Crystal	Symmetry	Theory	Strain ε of the layer when freed from the bulk [%]	Repeat distance per layer in the bulk [Å]	Distance of closest approach between atoms of different layers [Å]
CuBr	#129	r2SCAN+rVV10	-0.8	5.84	3.78